Formula, Symmetry, Theory, ΘD (elastic) [K]
NaLi₂H₃I₂ClBr₃, P1, r²SCAN, 123.4
GaAlPSb, Pmc2₁, PET-OMAD-S (machine-learned potential), 318.7
LaPdSi, P6̄m2, HISS+SOC, 235.7
BeZnTe₂, P3m1, GGA-PBEsol, 265.4